Calculated properties

When rhombohedral AlMoO3(PO4) [R-3m] is calculated with r2SCAN+rVV10, the volume of the conventional unit cell (hexagonal axes, 60 atoms) is 742.8 Å³.

We ran DFT-PBEsol on orthorhombic TlNi2RhS4 [Fmm2] and found that its volume of the conventional unit cell is 705.6 Å³ and its number of atoms in the cell is 32.

We ran DFT-PBEsol on TiNbO4 [Imm2] and found that its unit cell volume (Z = 2) is 214.6 Å³.

We ran r2SCAN+rVV10 on tetragonal Ba3Y2O6 [I4/mmm] and found that its unit cell volume (22 atoms) is 405.9 Å³.

We ran DFT-HSE06 on L21 ScCu2In and found that its conventional cell volume is 263.0 Å³, its number of formula units Z is 4 and its volume per atom is 16.44 Å³.

We ran DFT-r2SCAN on monoclinic Sr4LaO(BO3)3 [Cm] and found that its volume of the conventional unit cell (36 atoms) is 525.2 Å³ and its volume per atom is 14.59 Å³.

When monoclinic Ba2RuCdO6 [C2/m] is calculated with DFT-HSE06 (remark: doubtful: the cell isn't fully relaxed), the conventional cell volume is 284.4 Å³ and the number of formula units Z is 2.

We ran DFT (LDA) on wurtzite CdS [P63mc] and found that its cell volume V (Z = 2) is 97.72 Å³ and its volume per atom is 24.43 Å³.

When cubic MgCdAl4O8 [F-43m] is calculated with DFT-PBEsol, the unit cell volume is 563.8 Å³ and the number of atoms in the cell is 56.

When Al4NP2Sb [P-4m2] is calculated with SOGGA, the unit-cell volume (8 atoms) is 150.4 Å³.

We ran DFT-PBE on rhombohedral Al6ScInN8 [R-3m] and found that its unit cell volume (hexagonal axes) is 450.7 Å³ and its number of atoms in the cell is 48.

We ran PBE+D3(BJ) on wurtzite GaSb [P63mc] and found that its volume of the conventional unit cell is 114.9 Å³ and its number of formula units Z is 2.

When tetragonal Au2CdO4 [I41/a] is calculated with DFT-PBEsol, the cell volume V is 353.5 Å³ and the number of formula units Z is 4.

We ran PET-OMat-S (machine-learned potential) on hexagonal MoRuCo [P63/mmc] and found that its unit cell volume is 79.33 Å³ and its number of formula units Z is 2.

When monoclinic HfSnZrSe5Te [Cm] is calculated with vdW-DF-cx, the unit-cell volume (18 atoms) is 479.1 Å³.

We ran DFT-r2SCAN on Y6Ir2O [P21/c] and found that its unit cell volume (18 atoms) is 424.3 Å³.

We ran DFT-PBEsol on orthorhombic HfNbMo2C4 [Pmm2] and found that its unit cell volume is 86.48 Å³ and its number of atoms in the cell is 8.

We ran r2SCANh on monoclinic Ba15CaSn8O32 [Cm] and found that its unit cell volume is 1811 Å³, its number of formula units Z is 2 and its volume per atom is 16.17 Å³.

We ran r2SCAN+rVV10 on tetragonal Hg2SiSe4 [I41/a] and found that its volume of the unit cell (Z = 4) is 851.5 Å³ and its volume per atom is 30.41 Å³.

When orthorhombic HoCoAl2 [Cmcm] is calculated with DFT-r2SCAN, the unit-cell volume is 276.5 Å³ and the number of atoms in the cell is 16.

We ran DFT-PBE on 10H-ZnS and found that its cell volume V is 403.4 Å³ and its number of atoms in the cell is 20.

We ran DFT-r2SCAN on orthorhombic AgHgGaSe3 [C2221] and found that its volume of the conventional unit cell is 623.5 Å³ and its number of atoms in the cell is 24.

We ran r2SCAN+rVV10 on tetragonal CaBiO2I [I4mm] and found that its unit cell volume (Z = 2) is 210.3 Å³.

When monoclinic KBiP2S6 [P21] is calculated with r2SCAN+rVV10, the unit-cell volume is 478.6 Å³ and the number of atoms in the cell is 20.

We ran DFT-r2SCAN on monoclinic PdCu2Au2Zn2 [C2/m] and found that its unit cell volume (14 atoms) is 201.5 Å³.

When tetragonal FeCo5Au2N2 [I4/mmm] is calculated with DFT-PBEsol, the conventional cell volume (20 atoms) is 216.6 Å³.

When rhombohedral NiZrO3 [R-3] is calculated with rigid-ion Morse (force field), the volume of the conventional unit cell (hexagonal axes) is 352.4 Å³ and the number of formula units Z is 6.

When tetragonal Ca2Rh [I4/mcm] is calculated with optB88-vdW, the cell volume V is 303.7 Å³, the number of atoms in the cell is 12 and the volume per atom is 25.31 Å³.

When rhombohedral La6Li6BiSb7 [R3] is calculated with MACE-MPA-0 (machine-learned potential), the conventional cell volume (hexagonal axes, 60 atoms) is 1557 Å³.

When hexagonal YNiIn [P-62m] is calculated with DFT-r2SCAN, the unit cell volume (Z = 3) is 180.2 Å³ and the volume per atom is 20.02 Å³.

When Ba2TiMoO6 [P4/mmm] is calculated with DFT-PBE, the conventional cell volume (Z = 1) is 131.9 Å³.

When MgZnO2 [P-6m2] is calculated with DFT-PBE, the conventional cell volume is 46.28 Å³ and the number of atoms in the cell is 4.